Simulation summary

Ca₂MnIr₄Si₃ (P-4m2) was studied in r2SCAN meta-GGA, where its E_hull equals 0.0 meV per atom, its cohesive energy Ec equals 5.89 eV per atom, its density of states at the Fermi level equals 0.31 per eV per atom, its γ_band equals 7.4 mJ/(mol K²), its D_calc equals 9.69 g/cm³ and its SOC-corrected formation energy equals -0.878 eV per atom. CaGa7 (C2/m) was studied in r2SCAN meta-GGA, where its E_hull equals 142 meV per atom, its cohesive energy Ec equals 2.87 eV per atom, its density of states at the Fermi level equals 0.29 per eV per atom, its γ_band equals 5.52 mJ/(mol K²) and its D_calc equals 5.50 g/cm³.